| formula | symmetry | system | method | isomer shift against NpAl2 (Np) [mm/s] |
|---|---|---|---|---|
| RbNpS2 | R-3m, rhombohedral | 237Np Mössbauer spectrum | r²SCAN+rVV10 | 23 |
| Sr2AcNpN4 | P2/m, monoclinic | 237Np Mössbauer spectrum | r²SCAN | -25 |
| RaNp2F11 | Ibam | 237Np Mössbauer spectrum | r²SCAN | -23 |
| Tl2YNpSe4 | P2/m, monoclinic | 237Np Mössbauer spectrum | r²SCAN+rVV10 | 22 |